Within r2SCAN meta-GGA, Ti2PtNiGe2 [R3m] (+2% uniaxial strain along [0001]) (remark: doubtful) is found to have an average high-frequency dielectric constant of 19.45 and a n<sub>∞</sub> (orientational average) of 4.410.